Q: What does r2SCAN and r2SCAN+rVV10 give for BiIn3S4 (Cc) (remark: signs depend on the cell's orientation)?
A: The electro-optical coefficient r33 is -5.93 pm/V, the electro-optical coefficient r11 is -4.64 pm/V, the electro-optical coefficient r21 is 4.61 pm/V, the electro-optical coefficient r13 is -4.42 pm/V, the electro-optical coefficient r62 is 4.28 pm/V and the electro-optical coefficient r23 is -4.25 pm/V.

Q: What does r2SCAN give for CaPt5P (P4/mmm)?
A: The mean net atomic charge of Ca from Bader analysis is 1.34 e, the mean net atomic charge of Pt from Bader analysis is -0.34 e and the mean net atomic charge of P from Bader analysis is 0.34 e.

Q: What does r2SCAN with HSE06 band edges give for an Al substitutional on Si in Ca7NbSi4O17F (Pc) (Wyckoff position 2a (0.03, 0.43, 0.45))?
A: The zero-phonon transition energy for electron capture by the q = 0 defect is 4.49 eV, the reorganization energy for electron capture by the q = 0 defect is 1.30 eV, the average phonon energy ⟨ħω⟩ for electron trapping at a defect of charge 0 is 60 meV, the S (Huang–Rhys, lower bound) for e⁻ capture at q = 0 is 21.7, the classical barrier for nonradiative electron capture in the 0 charge state is 1.95 eV and the photoluminescence peak energy for radiative recombination of a conduction-band electron with the defect in charge state 0 is 3.19 eV.

Q: What does SCAN give for Ti5RuFe4 (P4/mmm) (remark: doubtful: it includes the strain energy of another functional's geometry)?
A: The ΔHf is -0.49 eV atom⁻¹.

Q: What does GFN1-xTB (tight binding) give for TiPt7 (I4/mmm)?
A: The cell volume per atom is 16.8 Å3/atom.

Task: estimate the r2SCAN+rVV10 shifted to the HSE06 gap result for C11H11Cl4N3OPd (P-1).
Answer: n(589 nm) at 29° from the a axis 1.69, 589 nm refractive index along an indicatrix axis inclined at 30° to b 2.09 and index of refraction at 589 nm for light polarized 53° from the c-axis 2.12

Q: What does HSE06 give for CaFeSi2O6 (C2/c)?
A: The largest unsigned sphere-projected magnetic moment among iron sites is 3.49 μ_B.

Task: estimate the r2SCAN result for La2CuScSe5 (Cmc21).
Answer: Vzz(Cu) 3.55 ×10²¹ V/m², Cu quadrupolar asymmetry parameter ηQ 0.19, Cu quadrupolar coupling magnitude 18.9 MHz, highest-frequency Cu NQR line 9.49 MHz, Vzz(Sc) -2.31 ×10²¹ V/m² and Sc quadrupolar asymmetry parameter ηQ 0.45

Q: What does r2SCAN give for the (201) surface of LaMnB4 (Cmmm)?
A: The work function is 3.04 eV.

Task: estimate the HSE06+BSE result for Na2ScBiSe2S2 (P2/m) (+1.5% biaxial strain in the (001) plane).
Answer: median energy of optical transitions 4.079 eV

Q: What does r2SCAN give for CdBe2S2Se (Imm2) (uniaxially strained by +1.6% along [100])?
A: The lowest q = 0 optical phonon frequency ν_opt (minus sign if imaginary) is 87.48 cm^-1, the average ε∞ is 5.543 and the orientationally averaged refractive index in the long-wavelength limit is 2.354.

Task: estimate the r2SCAN result for Sr2Au3Bi (Fmmm).
Answer: mean net atomic charge of Sr from Bader analysis 1.47 e, mean net atomic charge of Au from Bader analysis -0.78 e and mean net atomic charge of Bi from Bader analysis -0.60 e

Task: estimate the r2SCAN result for Cs3Bi(AsO4)2 (P-3m1).
Answer: As quadrupolar coupling magnitude 45.9 MHz and highest-frequency As NQR line 23.0 MHz

Task: estimate the r2SCAN with HSE06 band edges result for the N self-interstitial in Hf2(CN2)N2 (P-3m1) (assuming phase equilibrium with the bulk decomposition products) (remark: further charges may be stable).
Answer: formation energy for EF in the middle of the band gap 3.12 eV

Task: estimate the r2SCAN+U result for 4H-BaMnO3 (evaluated at temperature T = 300 K).
Answer: lattice contribution to the thermal conductivity along a within one grain of size 100 nm 4.1 W m-1 K-1, lattice thermal conductivity κL of an individual 100 nm crystallite along the b axis 4.1 W m-1 K-1 and c-axis κph within one 100 nm crystallite 5.1 W m-1 K-1

Task: estimate the r2SCAN+rVV10 result for La5AlTe4 (I4/m).
Answer: cell volume per atom 33.8 Å3/atom